Calculated properties

## Ba1 O3 Zn2 [Immm, orthorhombic]
r²SCAN results
net magnetic moment: 0.0 μB/atom

## WNi12Ga3 [P4/mmm]
r²SCAN results
magnetisation: 0.077 T
spin polarisation at Fermi level: -55 %

## Sc2NiVO6 [R3]
r²SCAN results
volume: 11 Å³/atom

## Ag5 Te4 Tl1 [Immm, orthorhombic]
r²SCAN+rVV10 results
mean Bader charge (Tl): 0.46 e
mean Bader charge (Ag): 0.18 e
mean Bader charge (Te): -0.34 e

## Ag1 Br1 Mg2 O6 [R3, rhombohedral]
SCAN results
theoretical band gap: 0.0 eV

## Au1 Zr1 [P4/nmm, tetragonal], (110) face, 12.4-Å-thick slab
HSE06 results
density of states within about 0.2 eV of the Fermi level: 0.554 states/eV per atom

## Ca6ZrS8 [Fm-3m], electrons
r²SCAN + spin-orbit coupling results
Seebeck coefficient at 300 K (doping 1e+18 per cm³): -564 μV/K
Seebeck coefficient at 300 K (doping 1e+19 per cm³): -368 μV/K
Seebeck coefficient at 300 K (doping 1e+20 per cm³): -186 μV/K
Seebeck coefficient at 300 K (doping 1e+21 per cm³): -60 μV/K

## Au5 Li3 S4 [R-3m, rhombohedral]
HSEsol results
volume: 19 Å³/atom